Fe$_2$PdPt in Cmmm; r2SCAN (remark: metallic, and in good metals electrons carry most of the heat); bulk over shear modulus: 2.42; longitudinal sound speed: 4.99 km/s; transverse sound speed: 2.57 km/s; mean sound speed: 2.88 km/s; Debye temperature: 358 K; minimum lattice thermal conductivity: 0.98 W/(m K)
BaSrAuP in F$\bar{4}$3m, hole transport; r²SCAN + spin-orbit coupling (remark: The undoped crystal's own electrons and holes change the coefficient by 10 μV/K or more up to 10¹⁹ per cm³ at 900 K, and the second set's often at heavier doping and lower temperature too. Those values hang on the gap, and on giving electrons and holes the same relaxation time. r2SCAN usually makes a gap too narrow. HSE06 gives these bands a gap of 0.91 eV); Seebeck coefficient at 600 K (doping 1e+18 per cm³): 657 μV/K; Seebeck coefficient at 600 K (doping 1e+19 per cm³): 467 μV/K; Seebeck coefficient at 600 K (doping 1e+20 per cm³): 278 μV/K; Seebeck coefficient at 600 K (doping 1e+21 per cm³): 129 μV/K
Ca$_2$Ni$_2$Ge$_2$N in C2/m; r2SCAN; unscreened plasma energy of free electrons: 3.85 eV; least unscreened plasma energy over polarisations: 2.28 eV; lowest plasmon: 14.47 eV; sunlight absorbed by an opaque piece: 46 %; daylight through a 10 nm film: 41 %; width of hyperbolic range: 0.00 eV
TiWO$_4$ in P2$_1$/c; r2SCAN; shear modulus: 113.3 GPa; Young's modulus: 296 GPa
YCr$_2$O$_6$ in P$\bar{3}$1m; r²SCAN+U; permittivity at 633 nm (ε1): 4.0; permittivity at 633 nm (ε2): 3.7
KBaYSi$_2$O$_7$ in P2$_1$/c, N$_\text{O}$ center, site 4e at 0.18 0.7 0.76; r²SCAN with HSE06 band edges (remark: further charges may be stable); zero phonon line (electron capture at charge 0): 3.80 eV; relaxation energy (electron capture at charge 0): 1.34 eV; mean phonon energy (electron capture at charge 0): 80 meV; lower bound on the Huang Rhys factor (electron capture at charge 0): 16.6; emission peak if radiative (electron capture at charge 0): 2.46 eV
NiCu$_2$Zn$_6$ in P$\bar{3}$m1; r2SCAN; volume: 12.7 Å³/atom
AgCu$_9$(100) surface in C2/m, 4.0 Å film; r²SCAN+D4 (remark: doubtful); density of states within about 0.2 eV of the Fermi level: 0.373 states/eV per atom
Cd5In2S8 in I-4m2; r²SCAN+D3(BJ)-ATM (remark: doubtful: it includes the strain energy of another functional's geometry); formation energy: -0.82 eV/atom
non-crystalline aluminum-oxygen (40 at.% Al and 60 at.% O), Sn$_\text{Al}$ center, mean over sites; HSE06 (remark: this method missed its lab check; a learned potential made the glass); vertical level above valence band (charge -1 to 0): 1.20 eV; vertical level below conduction band (charge -1 to 0): 4.27 eV
Ca2NiCuH6 in Fm-3m, spin-orbit: if heavy; r2SCAN; phonon-limited resistivity at 300 K along the best direction in r2SCAN, with any correction for spin-orbit coupling: 6.42 μΩ cm; ratio of the highest to the lowest resistivity by direction in r2SCAN, with any correction for spin-orbit coupling: 1.00; phonon-limited resistivity at 77 K by Ziman's formula in r2SCAN, with any correction for spin-orbit coupling: 0.37 μΩ cm; rise of the phonon-limited resistivity with temperature at 300 K: 0.713 % per K; Drude lifetime of the electrons at 300 K in r2SCAN, with any correction for spin-orbit coupling: 39.4 fs; plasma energy in r2SCAN, with any correction for spin-orbit coupling: 4.40 eV
AlSiS$_3$ in P$\bar{3}$1m; r²SCAN+D3(BJ); electron effective mass: 0.43 m_e
Mg2ZnAl3 in R-3m; phonons alone in r²SCAN, at 300 K; mean free path of electrons at 300 K in r2SCAN: 9.4 nm
PtCrSnO$_6$ in P4$_2$nm, at 600 K; r2SCAN; frequency below which heat is carried in 100 nm grains (50%): 98 cm-1; frequency below which heat is carried in 100 nm grains (90%): 206 cm-1
Rb$_3$Cr$_2$Cl$_7$ in I4/mmm; HSE06; sizes of the largest moments within atomic spheres (Cr): 3.56 μB
KLiCrO$_4$ in Cc; r2SCAN; density: 2.50 g/cm³; energy above competing phases: -3 meV/atom; cohesive energy: 4.62 eV/atom